## AgAsN₂ [#122]
DFT-r2SCAN results
conventional cell volume (16 atoms): 204.8 Å³

## ZrSnSe₄ [#10]
PBE+D3(BJ) results
cell volume V: 151.0 Å³
number of formula units Z: 1

## Cr3MoO6 [R-3]
r2SCAN+U results
unit cell volume (hexagonal axes, 60 atoms): 615.0 Å³

## Si₇Ge₅ [#8]
DFT-PBEsol results
unit cell volume (24 atoms): 395.1 Å³

## In₂NSb [#156]
DFT-PBEsol results
unit cell volume: 90.21 Å³
number of atoms in the cell: 4

## C₈H₁₆O₆S₄Sn [#15]
r2SCAN+rVV10 results
unit cell volume (Z = 4): 1515 Å³

## CaPbSb2O8 [Imm2]
DFT-r2SCAN results
unit cell volume (24 atoms): 310.8 Å³

## Ni₂AgCuSn₄ [#164]
DFT-PBEsol results
unit cell volume (8 atoms): 146.8 Å³

## Nb₂MoCu [#123]
MACE-MPA-0 (machine-learned potential) results
cell volume (4 atoms): 63.92 Å³
volume per atom: 15.98 Å³

## C₁₉H₁₂BrN₃O₂ [#2]
r2SCAN+rVV10 results
cell volume (74 atoms): 796.2 Å³

## Pb₂BiNbO₆ [#123]
DFT-PBEsol results
conventional cell volume (10 atoms): 149.6 Å³

## BaSrO₂ [#123]
PBE+D3(BJ) results
conventional cell volume: 77.85 Å³
number of formula units Z: 1

## beta-Bi₂Mo₂O₉
BLYP results
conventional cell volume (Z = 8): 1699 Å³

## NaMgScTe₃ [#160]
r2SCAN+rVV10 results
unit cell volume (hexagonal axes, Z = 3): 506.0 Å³

## Na₅AlS₄ [#11]
DFT-r2SCAN results
unit cell volume (20 atoms): 441.4 Å³

## AlSiCN [P3m1]
PBE0 results
volume of the unit cell (Z = 1): 41.28 Å³
volume per atom: 10.32 Å³

## Hf₅ZrC₂ [#12]
DFT-r2SCAN results
unit-cell volume: 294.7 Å³
number of formula units Z: 2

## NaAgTe [#129]
r2SCAN+rVV10 results
unit-cell volume (Z = 2): 150.1 Å³

## CaLaNiN2 [Cmcm]
DFT-r2SCAN results
cell volume V (20 atoms): 343.4 Å³

## CoNi₃GeSi₃ [#6]
DFT-r2SCAN results
unit-cell volume (Z = 1): 97.15 Å³

## NiCo₂Si₆ [#164]
MACE-MPA-0 (machine-learned potential) results
volume of the unit cell: 117.7 Å³
number of formula units Z: 1

## TiMoSe₄ [#164]
rev-vdW-DF2 results
cell volume (Z = 1): 124.0 Å³

## TaRu2 [Fd-3m]
PET-OMat-S (machine-learned potential) results
volume of the unit cell: 374.3 Å³
number of atoms in the cell: 24

## WMn3Si4 [R3]
DFT-r2SCAN results
volume of the conventional unit cell (hexagonal axes, Z = 3): 308.9 Å³
volume per atom: 12.87 Å³